r2SCAN gives MnPt4Fe2Co3 in P2/m (remark: another spin order may be lower) a magnetic moment of 17.34 μB/formula unit.
PBEsol gives CeTi2Sn2Sb in P4mm (remark: another spin order may be lower) a magnetic moment of 0.98 μB/formula unit.
r2SCAN predicts that Rh3Zn2Ga in Cmmm has a magnetic moment of 0.00 μB/formula unit.
r2SCAN gives Pt2B in P-3m1 a magnetic moment of 0.00 μB/formula unit.
r2SCAN gives CrNiGe in P-62m a magnetic moment of 0.00 μB/formula unit.
LDA+U gives Cu2VSeO3 in Cm (remark: another spin order may be lower) a magnetic moment of 0.97 μB/formula unit.
r2SCAN gives Sc7Ta2N7 in I4/mmm a magnetic moment of 0.00 μB/formula unit.
r²SCAN+rVV10 gives CsAu2Zn in R-3m a magnetic moment of 0.00 μB/formula unit.
r²SCAN+rVV10 predicts that YBiSnO6 in P321 has a magnetic moment of 0.00 μB/formula unit.
r2SCAN predicts that S6O17 in P1 has a magnetic moment of 0.00 μB/formula unit.
r²SCAN+rVV10 gives BiTa2S7 in P-1 a magnetic moment of 0.00 μB/formula unit.
revTPSS gives Cu23Ag17 in P1 a magnetic moment of 0.00 μB/formula unit.